DFT results

Formula	Space group	System	Method	Remark	Surface energy per unit area [J/m^2]
Ba₃Ta₂O₈(10-11)	R-3m	-	r2SCAN	-	0.63
MnFe₅(110)	P4/mmm	-	r2SCAN	-	2.27
Pr₂Mo₄O₁₅(101)	P-1	-	r2SCAN	-	0.41
NaScTiO₄(011)	Pmc2₁	-	r2SCAN	-	1.16
Bi3GeVMoO12	Fdd2	(001) surface	r2SCAN	-	0.43
Y₄Ge₃(411)	I-43d	-	r2SCAN	-	1.40
YFeSi₂(170)	Cmcm	spin-unpolarized	PBEsol	-	1.71
Ru₅Ir₃(011)	Pmm2	-	r2SCAN	-	3.11
YNiSi₂(131)	Cmcm	spin-unpolarized	r2SCAN	-	1.43
ordered In₀.₂₅Al₀.₇₅N(11-1)	Cm	-	r2SCAN	-	1.94
MgSb₂Se₂S₂(001)	Pnma	-	r2SCAN	-	0.18
calcium dioxide(001)	I4/mmm	-	r2SCAN	-	0.21
monoclinic lanthanum orthoborate(001)	-	top layer 2 O, then La	r2SCAN	-	0.67
Ta₃GeN(130)	Cmcm	top layer Ge, then Ta	r2SCAN	-	1.31
BaCdOS(110)	I-4m2	-	r2SCAN	may be polar	0.98
W₃Al(310)	Pm-3n	-	r2SCAN	-	3.30
Co₅B₁₆(001)	Pmma	top layer B, then 2 Co, a half-occupied layer of B and 2 B	r2SCAN	-	2.62
Ti₂W(11-20)	P-3m1	-	r2SCAN	-	2.33
Ti3GaC4	Pm-3m	(221) surface	r2SCAN	-	1.37
TeSe(100)	P1	-	r2SCAN+rVV10	-	0.25
CaAuZnSi2	I-4m2	(112) surface, ending in Si over CaAuZn	r2SCAN	-	0.96
chalcopyrite CuBTe₂(110)	-	-	r2SCAN+rVV10	-	0.52
AgAl₆(001)	I4/mmm	13.7 Å thin film	EAM (force field)	-	0.92
Mg₆Pt₅Ag(001)	P2/m	6.8 Å thin film	HISS	doubtful: it includes the strain energy of another functional's geometry	1.29
neodymium(III) nitride(110)	Fm-3m	3.5 Å thin film	r2SCAN	-	1.09
gallium monotelluride(100)	I4/mcm	-	r2SCAN+rVV10	-	0.30
Pd5Te	C2/m	(010) surface, 4.0 Å film	HSEsol	doubtful: it includes the strain energy of another functional's geometry	1.52
As₂TeSe₆(40-1)	C2/m	-	r2SCAN+D4	-	0.18
ordered Ta₀.₂₅Nb₀.₇₅N(10-10)	P-6m2	-	r2SCAN	-	2.92
Pt₂Cu₅(001)	C2/c	10.2 Å thin film	r2SCAN	-	2.07
RuO2	Pnma	(013) surface	r2SCAN+rVV10	-	1.43
InTe5	Cm	(112) surface	r2SCAN+rVV10	-	0.26